Simulation summary

Task: estimate the r2SCAN+rVV10 result for orthorhombic Cs₁₂Ag₅BiCuV₅Te₂₄ [#22].
Answer: volume of the unit cell 7404 Å³, number of formula units Z 4 and volume per atom 38.56 Å³

Q: What does DFT (r2SCAN) give for trigonal Ni₂CuBe₂Si [#164]?
A: The volume of the unit cell is 58.62 Å³ and the number of formula units Z is 1.

Q: What does DFT (PBEsol) give for β-PbO₂ [#136]?
A: The volume of the unit cell is 85.37 Å³ and the number of formula units Z is 2.

Q: What does PBEsol+D3(BJ) give for orthorhombic In₂AlSbAs₂ [#44]?
A: The volume of the unit cell is 336.4 Å³ and the number of formula units Z is 2.

Q: What does DFT (r2SCAN) give for Ba3RuFe2O9 [P-3m1]?
A: The volume of the unit cell (Z = 1) is 190.6 Å³.

Task: estimate the DFT (PBEsol) result for rhombohedral ordered In₀.₂Ga₀.₈P₀.₆As₀.₄ [#160].
Answer: volume of the unit cell (hexagonal axes, 30 atoms) 664.3 Å³

Q: What does MACE-MPA-0 (machine-learned potential) give for tetragonal GeSb₂S₄ [#119]?
A: The volume of the unit cell (14 atoms) is 328.1 Å³.

Task: estimate the PET-OMat-S (machine-learned potential) result for B2Al5As4P3 [R3m].
Answer: volume of the unit cell (hexagonal axes) 826.7 Å³ and number of formula units Z 3

Task: estimate the DFT (r2SCAN) result for Pb2HfZrO6 [R-3].
Answer: volume of the unit cell (hexagonal axes, 30 atoms) 419.8 Å³

Q: What does DFT (PBE) give for monoclinic PtRuGeSi [#6]?
A: The volume of the unit cell (Z = 2) is 122.1 Å³.

Task: estimate the PET-OMAD-S (machine-learned potential) result for trigonal In₂Al₄P₃As₃ [#156].
Answer: volume of the unit cell 279.3 Å³ and number of atoms in the cell 12

Task: estimate the r2SCAN+U result for LiVO2F2 [P21/m].
Answer: volume of the unit cell (12 atoms) 131.0 Å³ and volume per atom 10.92 Å³